Formula & Space group & Theory & Result \\
\hline
Sn₂S₃Se & Pmc2₁ & LDA & unit cell volume (12 atoms) 268.3 Å³ \\
Co₂Ni₂Cu & R-3m & PBEsol & unit cell volume (hexagonal axes) 158.6 Å³; number of atoms in the cell 15 \\
Fe₄Pt₄AlGa & P2/m & PBEsol & volume of the conventional unit cell 134.0 Å³; number of atoms in the cell 10 \\
NaLiAg₂Cl₆ & C2/c & r2SCAN+rVV10 & unit cell volume 952.0 Å³; number of atoms in the cell 40 \\
V7Co & I4/mmm & optB88-vdW & cell volume V (16 atoms) 204.1 Å³ \\
Nb3VO8 & Pmmm & SevenNet-l3i5 (machine-learned potential) & unit cell volume (Z = 1) 144.5 Å³ \\
ScNiGa₅ & P4/mmm & r2SCAN & cell volume 111.5 Å³; number of atoms in the cell 7 \\
YW₂B₆ & P6/mmm & MACE-MPA-0 (machine-learned potential) & cell volume V 85.98 Å³; number of formula units Z 1; volume per atom 9.554 Å³ \\